intermetallic MnPtNi₂ (Cmmm); DFT (PBEsol) (remark: not the ground state); cell volume (8 atoms): 98.35 Å³
tin iridium telluride (SnIrTe) (P2₁); DFT (r2SCAN); conventional cell volume (Z = 4): 272.8 Å³; volume per atom: 22.73 Å³